[r²SCAN] Ni8ScLa3 (R3m): width of the energy range where the principal components of Re ε differ in sign = 0.00 eV, average interband contribution to Im(ε) in the 800–2500 nm range = 54
[r²SCAN] Nb3GeC2 (P63/mmc): width of the energy range where the principal components of Re ε differ in sign = 0.00 eV, average interband contribution to Im(ε) in the 800–2500 nm range = 55